Computed values

When zircon-type yttrium chromate(V) is calculated with r2SCANh, the maximum on-site magnetic moment is 0.77 μ_B, the saturation magnetization is 0.00 T and the energy of the lowest non-ferromagnetic order relative to the ferromagnetic state is -2 meV per magnetic atom.